Calculated properties

Compound & Space group & Case & Method & Remark & Result \\
\hline
SnZr$_{3}$O$_{8}$ & No. 215 & - & HSE06 hybrid DFT & - & calculated direct band gap 5.83 eV \\
V$_{2}$PdO$_{6}$ & No. 15 & - & HSE06 with spin–orbit coupling & - & ratio of electrical conductivity to relaxation time along the highest-conductivity axis at 900 K without doping 5.1e-05 ×10¹⁸ per Ω m s; undoped conductivity-to-relaxation-time ratio in the second most conductive principal direction at 900 K 1.3e-05 ×10¹⁸ per Ω m s; lowest principal conductivity over scattering time at 900 K without doping 1.2e-05 ×10¹⁸ per Ω m s \\
Ir$_{3}$NiY$_{4}$ & No. 47 & - & r2SCAN meta-GGA & - & elastic constant C$_{11}$ 184 GPa; elastic constant C$_{12}$ 92.4 GPa; elastic constant C$_{13}$ 90.4 GPa; elastic constant C$_{22}$ 200 GPa; elastic constant C$_{23}$ 89.8 GPa; elastic constant C$_{33}$ 198 GPa \\
PdIr$_{3}$Sr$_{2}$Sb$_{4}$ & No. 115 & - & r2SCAN meta-GGA & - & cell volume per atom 22.5 Å³ per atom \\
InY$_{5}$Te$_{4}$ & No. 87 & - & r²SCAN+rVV10 & - & interband ε$_{2}$ averaged over 800–2500 nm 11 \\
C$_{15}$H$_{10}$Cl$_{2}$O & No. 2 & F$_{O}$ defect, equilibrated with the crystal's decomposition phases & r²SCAN+rVV10 with HSE06 band edges & further charges may be stable & formation energy (E$_{F}$ = E$_{g}$/2) -0.05 eV \\
InNiSm & No. 189 & - & r2SCAN meta-GGA & - & mean Sm Bader volume 19.3 Å³; mean Ni Bader volume 19.5 Å³; mean In Bader volume 23.4 Å³ \\
In$_{3}$NAs$_{2}$ & No. 156 & +3% strain applied along the [0001] axis & DFT (PBEsol) & - & cell volume per atom 23.9 Å³ per atom \\
MnCu$_{2}$GeTe$_{2}$S$_{2}$ & No. 5 & - & r2SCAN meta-GGA & - & bulk modulus 62 GPa \\
IrEuSi$_{3}$ & No. 107 & - & r2SCAN meta-GGA & - & Eu-projected spin moment magnitude from a calculation with spin-orbit coupling 6.62 μ_B \\
trigonal SiO$_{2}$ (10-10)/rhombohedral Sr$_{3}$P$_{2}$O$_{8}$ (01-12), coincidence cell 2 & - & - & r²SCAN+rVV10 & - & shortest interfacial contact distance 1.66 Å \\
Al$_{3}$AuSc$_{3}$Si$_{2}$ & No. 189 & - & r2SCAN meta-GGA & - & N_3d(E$_{F}$) of Sc in states/(eV·Sc atom) 0.95; N_5d(E$_{F}$) of Au in states/(eV·Au atom) 0.17; N_3p(E$_{F}$) of Al in states/(eV·Al atom) 0.27; N_3p(E$_{F}$) of Si in states/(eV·Si atom) 0.21 \\